Calculated properties

* NbMoB$_2$ (space group Amm2): r2SCAN unit cell volume (Z = 2) 86.70 Å³